CsSnI3 (space group R3m) / PBEsol (remark: doubtful: the k-mesh, or the interpolation on it, may be too coarse) / cell volume V (hexagonal axes, Z = 3) 701.3 Å³